PBEsol run on Sr2SeTe [R-3m] finished: cell volume (hexagonal axes) = 393.4 Å³, number of formula units Z = 3